{"formula": "InCu4", "sg": "Imma", "xc": "r2SCAN", "Re(ε) at 633 nm": -10, "imaginary dielectric function ε2(633 nm)": 6.9}
{"formula": "In5RhMg2", "sg": "Cmcm", "xc": "r2SCAN", "Re(ε) at 633 nm": -22, "imaginary dielectric function ε2(633 nm)": 29}
{"formula": "SnZnRhCo", "sg": "F-43m", "xc": "r2SCAN", "Re(ε) at 633 nm": -4.2, "imaginary dielectric function ε2(633 nm)": 17}
{"formula": "AuPdTi4", "sg": "P4/mmm", "xc": "r2SCAN", "Re(ε) at 633 nm": -3.6, "imaginary dielectric function ε2(633 nm)": 29}